Calculated properties

Calculations on BaLaCu2Ge2 (space group P-3m1) with DFT-r2SCAN yield a L* (CIELAB colour) of 67, an a* of 18, a CIE b* of 7 and a CIE 1976 a,b chroma of 19.
Calculations on RbK3Mo2O8 (space group No. 164) with DFT-r2SCAN yield an avg. Bader vol. (Rb) of 25.1 Å³, an avg. Bader vol. (K) of 22.3 Å³, an avg. Bader vol. (Mo) of 11.3 Å³ and an avg. Bader vol. (O) of 20.3 Å³.